Calculations on a NbCu2SbO6(111) slab [C2/m, No. 12] with r²SCAN yield a work function of 5.68 eV. Calculations on an Ag3MgSc4(112) slab [Pmmm, No. 47] with r²SCAN yield a work function of 3.75 eV. Calculations on the (11-20) surface of Cu3ZnTe4 [P3m1] with r2SCAN+rVV10 yield a work function of 5.16 eV. Calculations on an In4Cu(001) slab [P4/nbm, No. 125] (slab thickness = 17.3 Å) with PBEsol yield a work function of 3.93 eV. Calculations on a Sn3Y10Sb3(0001) slab [P-62m, No. 189] (top layer Y3Sb3, then 2 Y) with r²SCAN yield a work function of 3.42 eV. With MGGAC, we obtain for an Ag2Pt(10-11) slab [P-3m1, No. 164] (slab thickness = 6.9 Å) a work function of 4.58 eV. Calculations on an In8AuPd6(0001) slab [R-3, No. 148] (slab thickness = 11.0 Å) with r2SCAN+SOC yield a work function of 4.23 eV. With r²SCAN, we obtain for a Pt2SrSb2(100) slab [P4/nmm, No. 129] (top layer Pt2SrSb2, then Pt2SrSb2) a work function of 3.98 eV. With r²SCAN, we obtain for the (021) surface of GdMg2Cu [Cmcm] a work function of 3.67 eV. With r²SCAN, we obtain for a Rh2AcSi2(110) slab [P21/c, No. 14] a work function of 2.96 eV. With r²SCAN, we obtain for an InEr3N(110) slab [Pm-3m, No. 221] a work function of 2.81 eV. Calculations on a Pd2YGeSi(001) slab [I4mm, No. 107] (top layer Y, then Si) with r²SCAN yield a work function of 2.93 eV.